DFT results

Compound & Space group & Functional & C$_{33}$ [GPa] & C$_{44}$ [GPa] & Highest Γ-point phonon frequency of the simulation cell [cm⁻¹] & VRH Poisson's ratio & Longitudinal sound velocity v$_l$ (polycrystalline) [km s⁻¹] & S-wave velocity of the polycrystalline material [km s⁻¹] \\
\hline
Ca3SeO6 & R-3 & DFT (PBEsol) & 212.4 & 50.59 & 716.4 & 0.292 & 6.966 & 3.773 \\